First-principles data

A Sb-site vacancy in cubic InAl3Sb4 in P-43m was studied in r²SCAN+rVV10 with HSE06 band edges (remark: further charges may be stable), where its emission bandwidth at 300 K for electron capture by a center of charge +1 equals 0.34 eV.

Within r2SCAN meta-GGA, monoclinic Au8Al2Bi in C2/m is found to have a real relative permittivity (n² − k²) at 633 nm of -19 and an imaginary part of the dielectric constant at a wavelength of 633 nm of 23.

Within r2SCAN meta-GGA, TiRhSn in P63/mmc is found to have a real relative permittivity (n² − k²) at 633 nm of -0.97 and an imaginary part of the dielectric constant at a wavelength of 633 nm of 17.

Within r²SCAN with the coupling to phonons, KC6 in P6/mmm (spin-orbit: if heavy) is found to have a r2SCAN electronic specific heat coefficient γ, including any spin-orbit correction of 6.61 mJ/(mol K²).

Electrons in Ag9BS6 in P1 was studied in HSE06 + SOC, where its absolute Seebeck coefficient S(T = 300 K) at doping level N = 1e+18 cm⁻³ equals -280 uV/K, its absolute Seebeck coefficient S(T = 300 K) at doping level N = 1e+19 cm⁻³ equals -114 uV/K and its absolute Seebeck coefficient S(T = 300 K) at doping level N = 1e+20 cm⁻³ equals -30 uV/K.

orthorhombic IrPt2Al3 in Cmmm was studied in HSE06 hybrid DFT, where its ΔE_f equals -1.08 eV per atom.

triclinic SrCr(PO4)2 in P-1 was studied in r²SCAN+U, where its m_e* (DOS) equals 11 mₑ, its effective density of states in the conduction band at 300 K equals 8.9e+20 cm⁻³, its energy offset of the next same-spin conduction band equals 0.06 eV, its separation between E_c↑ and E_c↓ equals 1.91 eV, its m_h* equals 4.4 mₑ and its hole density-of-states effective mass equals 3.6 mₑ.

Pb2Ti3O8 in C2/m (gap: HSE06, wavelength: 589, thickness: 500) was studied in an independent-particle absorption spectrum with spin-orbit coupling (r²SCAN, with HSE06's shift), where its calculated absorption onset offset E_onset − E_g including SOC equals 0.73 eV, its refractive index at 589 nm including spin-orbit coupling equals 2.42 and its birefringence Δn at 589 nm including spin-orbit coupling equals 0.090.

Within r²SCAN+rVV10, C10H9NO2Se in P-1 is found to have a N 2p orbital occupancy per atom of 3.2, a barycentre of the filled part of the N 2p band referenced to the valence band edge E_v of -5.22 eV, a Se 4p orbital occupancy per atom of 3.6 and a barycentre of the filled part of the Se 4p band referenced to the valence band edge E_v of -3.02 eV.

Within r²SCAN with HSE06 band edges, a-ZrO2 with a largely disordered Pb3Cd metal gate, with 2 O/nm² at the interface (remark: a learned potential made the glass; doubtful) is found to have an E_F − E_v at the interface of 3.356 eV.

Within HSE06 hybrid DFT, monoclinic MnWO4 in C2/c is found to have a calculated band gap of 3.28 eV.

Within r2SCAN meta-GGA, orthorhombic TiIr6Al5 in Immm (remark: metallic, and in good metals electrons carry most of the heat) is found to have a B/G of 2.02, a longitudinal sound velocity of 5.53 km s⁻¹, a transverse wave speed c_T of 3.02 km s⁻¹, an average elastic wave velocity v_m of 3.37 km s⁻¹, a θ_Debye of 419 K and a minimum lattice contribution to the thermal conductivity of 1.1 W/(m K).

rhombohedral Sn6Si3Ge in R3m was studied in HSE06 hybrid DFT, where its calculated direct band gap equals 0.162 eV.

orthorhombic MnIr3 in Pmmn was studied in r2SCAN meta-GGA, where its principal component of the electric field gradient at the manganese site equals -0.50 ×10²¹ V/m², its magnitude of C_Q(Mn) equals 3.99 MHz and its frequency of the uppermost Mn NQR line equals 1.17 MHz.

Within r²SCAN+rVV10, rhombohedral GeBi2Te4 in R-3m (+0.75% [1-100] uniaxial strain) is found to have an E_strain of 0.331 meV per atom and a tension-positive uniaxial stress of 0.440 GPa.

Within r2SCAN meta-GGA, orthorhombic Mn3FeCo2Ni6 in Pmm2 ((001) in-plane biaxial strain of -1%) (remark: doubtful: it relaxed to a cell whose proportions differ from the given one's by over 8%) is found to have a magnetic moment of 1.81 μB per atom.

tetragonal Pt2ZnAl in P4/mmm was studied in r2SCAN meta-GGA, where its DOS at E_F equals 0.21 per eV per atom.

CsCl-type ScCo was studied in r2SCAN meta-GGA, where its dν/dP of the highest-wavenumber mode equals 3.2 cm-1/GPa, its mode Grüneisen parameter of the highest-frequency phonon equals 1.41, its lowest mode gamma of vibrations at 50 cm-1 or higher equals 1.41 and its bulk modulus B equals 101 GPa.

A K-on-Si substitution in zinc-blende SiC was studied in r²SCAN with HSE06 band edges, where its ZPL energy for hole capture by the 0 charge state equals 1.53 eV.

trigonal Lu3PBi2 in P-3m1 was studied in SevenNet-0 (machine-learned potential), where its G_H equals 24.36 GPa, its VRH Young's modulus equals 65.28 GPa, its single-crystal elastic constant C11 equals 94.13 GPa, its single-crystal elastic constant C12 equals 45.06 GPa, its single-crystal elastic constant C13 equals 59.86 GPa and its single-crystal elastic constant C33 equals 97.96 GPa.

Within r2SCAN meta-GGA, Fe5Te4 in P4mm is found to have an atomic volume of 22.8 Å³ per atom.

hexagonal MnCN2 in P-6m2 was studied in r2SCAN meta-GGA, where its harmonic mean of the directional hole effective masses equals 1.111 mₑ and its maximum site-projected spin moment equals 4.422 μ_B.

Within r²SCAN+U, tetragonal BaLa4Cu4FeO13 in P4/m is found to have a mass density of 6.94 g/cm3.

trigonal NaDy(SO4)2·H2O in P3121 was studied in r2SCAN meta-GGA (remark: has imaginary modes), where its clamped-ion dielectric permittivity ε(∞) equals 2.56, its RI equals 1.60, its refractive index anisotropy (Δn) equals 0.055, its below-gap reflectance equals 0.053, its electronic part of the polarisability (α_el) equals 13.9 Å³ per formula unit and its largest ω_LO among the polar modes equals 3809 cm^-1.